formula & symmetry & theory & formation energy [eV per atom] \\
\hline
Co$_{5}$GaTi$_{6}$ & Immm & DFT (r2SCAN) & -0.4 \\